Computed values

[DFT (r2SCAN)] beta-MoTe2, Mo 3d core level, reference: molybdenum, in space group 229: binding energy EB (EF = 0) = 227.80 eV, shift in binding energy = -0.10 eV, initial-state shift = 0.06 eV, final-state screening contribution to the chemical shift = -0.16 eV
[DFT (r2SCAN)] HfCuSiAs (P4/nmm, no. 129), Hf 4f core level, reference: hafnium, in space group 194: binding energy EB (EF = 0) = 14.83 eV, shift in binding energy = 0.63 eV, initial-state shift = 0.51 eV, final-state screening contribution to the chemical shift = 0.12 eV
[hybrid DFT (HSE06)] alpha-Nb2C (Pnma, no. 62), C 1s core level: binding energy EB (EF = 0) = 282.15 eV
[DFT (r2SCAN)] Ti3Ge (I-4), Ti 2p core level, reference: titanium, in space group 194: binding energy EB (EF = 0) = 453.45 eV, shift in binding energy = -0.35 eV, initial-state shift = -0.21 eV, final-state screening contribution to the chemical shift = -0.14 eV
[hybrid DFT (HSE06)] Nb3Al2C (P4_132, no. 213), Al 2p3/2 core level: binding energy EB (EF = 0) = 72.43 eV
[DFT (r2SCAN)] Sc2AlSi2 (P4/mbm), Sc 2p core level, reference: scandium, in space group 194: binding energy EB (EF = 0) = 398.63 eV, shift in binding energy = 0.33 eV, initial-state shift = 0.06 eV, final-state screening contribution to the chemical shift = 0.27 eV
[DFT (r2SCAN)] CaMgRhIn3 (Pmma, no. 51), Mg 2p core level, reference: magnesium, in space group 194: binding energy EB (EF = 0) = 49.13 eV, shift in binding energy = -0.37 eV, initial-state shift = -0.62 eV, final-state screening contribution to the chemical shift = 0.25 eV
[DFT (r2SCAN)] Sr2Sc2Si2O (I4/mmm), Sr 3d core level, reference: strontium, in space group 225: binding energy EB (EF = 0) = 133.29 eV, shift in binding energy = -0.91 eV, initial-state shift = -1.28 eV, final-state screening contribution to the chemical shift = 0.37 eV